First-principles data

| Formula | Space group | Method | Result |
|---|---|---|---|
| Cd$_{2}$Zn$_{2}$S$_{3}$Se | No. 25 | LDA | volume of the conventional unit cell 175.9 Å³; number of atoms in the cell 8 |
| ErSi | No. 63 | GGA-PBEsol | unit-cell volume 162.5 Å³; number of formula units Z 4 |
| Ti$_{4}$O$_{3}$N | No. 221 | r²SCAN | volume of the unit cell 77.44 Å³; number of atoms in the cell 8 |
| Bi$_{6}$MoO$_{12}$ | No. 148 | r²SCAN | cell volume V (hexagonal axes, 57 atoms) 877.2 Å³; volume per atom 15.39 Å³ |
| C$_{16}$H$_{11}$ClO | No. 1 | r2SCAN+D3(BJ) | cell volume 287.4 Å³; number of atoms in the cell 29 |
| ordered Cu₂GeSe₀.₅S₀.₅Te₂ | Cm | HSE | conventional cell volume 590.7 Å³; number of atoms in the cell 24 |
| SrCuSb | No. 129 | GGA-PBEsol | conventional cell volume 148.4 Å³; number of atoms in the cell 6; volume per atom 24.74 Å³ |
| Ruddlesden-Popper Sr2ZrO4 | I4/mmm | r²SCAN | volume of the conventional unit cell 216.4 Å³; number of formula units Z 2; volume per atom 15.46 Å³ |
| CsTl(NO$_{3}$)$_{2}$ | No. 15 | r²SCAN | conventional cell volume 792.4 Å³; number of atoms in the cell 40; volume per atom 19.81 Å³ |
| Ni$_{6}$CuGe | No. 187 | MACE-MPA-0 (machine-learned potential) | unit cell volume (8 atoms) 89.94 Å³; volume per atom 11.24 Å³ |
| Ba$_{2}$AgSb | No. 225 | GGA-PBE | volume of the unit cell 582.1 Å³; number of formula units Z 4 |
| Mg$_{3}$ZnTe$_{4}$ | No. 215 | MS1 | cell volume V 262.0 Å³; number of formula units Z 1 |
| PtNbO$_{2}$ | No. 187 | r²SCAN | unit cell volume 48.04 Å³; number of formula units Z 1 |
| ZrCoZnIn | F-43m | HSE | conventional cell volume (Z = 4) 257.2 Å³ |
| CGe8Si3 | P3m1 | GFN1-xTB (tight binding) | unit-cell volume (Z = 1) 258.0 Å³ |
| Li$_{2}$TcF$_{6}$ | No. 136 | r²SCAN | unit-cell volume 196.6 Å³; number of atoms in the cell 18 |